Calculated properties

Calculations on C8H15N3O2S (P-1) with r2SCAN+rVV10 yield a distance to the convex hull of 114 meV per atom, an E_coh per atom of 4.44 eV atom⁻¹ and a calculated density of 1.44 g/cm^3.